Calculated properties

Compound  Space group  Method  Result
dirubidium carbonate  P21/c  r2SCAN  unit cell volume (24 atoms) 431.3 Å³
Cd4HgS2Se3  Cm  r2SCAN  unit cell volume 552.8 Å³; number of formula units Z 2
yttrium hexaboride  Pm-3m  rVV10  unit cell volume 68.86 Å³; number of formula units Z 1
GeHfPd  Pnma  r2SCAN+rVV10  unit cell volume (12 atoms) 199.1 Å³
AgAl2Cl8Cs  P-3  r2SCAN+rVV10  unit cell volume (Z = 1) 323.4 Å³
Fe10Re2Tm  Immm  PBE  unit cell volume 338.0 Å³; number of atoms in the cell 26
Al15As4Li11Mg6S20Se8  P-42m  r2SCAN  unit cell volume 1384 Å³; number of atoms in the cell 64
O4Se3Y4  Amm2  MACE-MPA-0 (machine-learned potential)  unit cell volume (22 atoms) 403.3 Å³
barium aluminum borate difluoride  P-62c  r2SCAN  unit cell volume 193.8 Å³; number of atoms in the cell 16
bcc elemental potassium  -  PET-MAD-S 1.6 (machine-learned potential)  unit cell volume (2 atoms) 150.8 Å³
In6MoO12  R-3  r2SCAN  unit cell volume (hexagonal axes) 700.8 Å³; number of atoms in the cell 57
CaNb4O6  P4/mmm  HSE06  unit cell volume 137.2 Å³; number of atoms in the cell 11
Co16Fe7NaPSn7  F-43m  r2SCAN  unit cell volume 1669 Å³; number of formula units Z 4
Au6GeIn2  C2/m  SevenNet-l3i5 (machine-learned potential)  unit cell volume (Z = 2) 353.3 Å³
LiLuTe2  P-3m1  r2SCAN+rVV10  unit cell volume 108.7 Å³; number of atoms in the cell 4
Ta3TiRh4  I4/mmm  MS1  unit cell volume (Z = 2) 244.5 Å³; volume per atom 15.28 Å³
YAg3P  P4mm  PET-OMat-S (machine-learned potential)  unit cell volume (5 atoms) 101.0 Å³
SrAg3Ga  I4mm  GAM  unit cell volume 256.1 Å³; number of formula units Z 2
Au2CdGeSe2Te2  Fmm2  PET-OMAD-S (machine-learned potential)  unit cell volume (32 atoms) 903.2 Å³
MoTaZn4  F-43m  r2SCAN  unit cell volume (Z = 4) 337.7 Å³; volume per atom 14.07 Å³
Ga2HfZr2  P4/mbm  SevenNet-l3i5 (machine-learned potential)  unit cell volume (10 atoms) 199.3 Å³
Ba2CdCu  R3m  r2SCAN  unit cell volume (hexagonal axes, Z = 3) 496.1 Å³
I-copper tungsten sulfide  I-42m  r2SCANh  unit cell volume (Z = 2) 313.3 Å³
BiLaO3  P21/m  r2SCAN  unit cell volume 171.5 Å³; number of atoms in the cell 10
NiAs-type titanium(II) selenide  P63/mmc  N12  unit cell volume 64.40 Å³; number of atoms in the cell 4; volume per atom 16.10 Å³
K5H4Cl  Immm  SOGGA  unit cell volume (20 atoms) 485.4 Å³; volume per atom 24.27 Å³
AsCdPd5  P4/mmm  r2SCAN  unit cell volume 113.0 Å³; number of formula units Z 1
As5GeZr3  Pm  r2SCAN  unit cell volume (36 atoms) 686.9 Å³
NbTaTe8  P422  PBEsol  unit cell volume 284.4 Å³; number of formula units Z 1
ordered CsIn0.5Ga0.5Br3  Fm-3m  r2SCAN  unit cell volume (40 atoms) 1421 Å³
AlMnNi14  P4/mmm  r2SCAN  unit cell volume 173.0 Å³; number of atoms in the cell 16
AsGeSbSe5  P21/c  r2SCAN+rVV10  unit cell volume 846.1 Å³; number of formula units Z 4; volume per atom 26.44 Å³